DFT results

Sr2UTiS6 (C2/m) was studied in r2SCAN meta-GGA, where its U atomic magnetic moment μ(U) equals 1.47 μB and its Ti atomic magnetic moment μ(Ti) equals 0.50 μB.
K2NpS4Sn (P2/m) was studied in r²SCAN+rVV10, where its electron occupation of the 3p subshell per potassium atom equals 6.0, its centroid of the occupied K 3p PDOS (E_VBM = 0) equals -14.05 eV, its electron occupation of the 6d subshell per neptunium atom equals 2.3, its electron occupation of the 5f subshell per neptunium atom equals 3.9, its centroid of the occupied Np 5f PDOS (E_VBM = 0) equals -1.33 eV and its electron occupation of the 5s subshell per tin atom equals 1.9.
amorphous 48.1In2O3-20.7MgO-19.3GeO2-11.9ZnO (mol%) was studied in r²SCAN+rVV10 (remark: a learned potential made the glass), where its density ρ equals 6.076 g/cm3, its E equals 101.257 GPa, its average cation CN equals 5.258, its mean bond distance equals 2.089 Å and its formation energy per atom (E_form) equals -1.896 eV per atom.
Within r²SCAN+U shifted to the HSE06 gap, F5Rb2V (P4/mmm) is found to have a refractive index at 589 nm (E ⊥ c) of 1.45 and a c-axis refractive index at 589 nm of 1.42.
the CaBi2/AlGaN2 (10-10) contact was studied in r²SCAN with HSE06 band edges (remark: this method failed its lab check), where its electron barrier height equals 1.52 eV and its hole barrier height equals 2.66 eV.
Within r²SCAN with HSE06 band edges, a vacancy on the Sr sublattice (V_Sr) in S3Sr2Zn (Pnma) (site 4c at 0.24 0.25 0.96) (remark: further charges may be stable) is found to have a transition level (+2/0) above Ev of 0.66 eV, a transition level (+2/0) below Ec of 2.72 eV, a transition level (0/-2) above Ev of 1.02 eV and a transition level (0/-2) below Ec of 2.36 eV.
Sr2Cd2SbAsF2 (R3m) was studied in HSE06 hybrid DFT (remark: or more), where its HSE06-calculated hole mass mh along the highest-mass direction equals 50 m0.
Within r2SCAN meta-GGA, Ni3Pt4 (I4/mmm) is found to have a highest magnetic moment on any atom of 1.09 μB, a saturation magnetization of 0.47 T, a magnitude of the spin polarisation P at the Fermi energy of 48 % and an energy advantage of parallel spin alignment over the best alternative arrangement of 11 meV per magnetic atom.
AsFMgSr (P4/nmm) was studied in r²SCAN+rVV10, where its cell volume per atom equals 20.5 Å³ per atom.
Within r2SCAN meta-GGA, Ca5N5Ta (Pbcm) (at 600 K) is found to have a phonon thermal conductivity (κph) of 2.3 W/mK, an isotopically pure lattice thermal conductivity of 2.3 W/mK, a polycrystalline lattice thermal conductivity (100 nm grain size) of 2.0 W/mK, a lattice thermal diffusivity αL of 0.96 mm²/s, a CV of 2.40 MJ/(m³ K) and a heat-capacity-weighted anharmonic phonon linewidth as a percentage of frequency of 4.3.
NbV2Se4 (C2/m) was studied in r²SCAN + spin-orbit coupling, where its MCA constant equals 0.48 MJ/m³ and its anisotropy energy E_ani equals 0.14 meV per magnetic atom.
ZrTi6Mo2 (P-3m1) was studied in r2SCAN meta-GGA, where its electron occupation of the 4d subshell per zirconium atom equals 3.3, its band center ε_4d − EF of occupied Zr states equals -1.34 eV, its electron occupation of the 3d subshell per titanium atom equals 2.9, its band center ε_3d − EF of occupied Ti states equals -1.20 eV, its electron occupation of the 4d subshell per molybdenum atom equals 5.5 and its band center ε_4d − EF of occupied Mo states equals -1.91 eV.